DFT results

TaZrP [Pnma]; r2SCAN+rVV10; bulk modulus K 194 GPa
Au3Pd3Sc2 [R32]; r2SCAN meta-GGA; unscreened free-electron (Drude) plasma energy 3.97 eV; lowest bulk plasmon energy 10.13 eV; opaque-surface solar absorptance α_sol 47 %; VLT (10 nm film) 23 %; bandwidth of hyperbolic dispersion 0.00 eV; average interband ε₂ between 800 and 2500 nm 20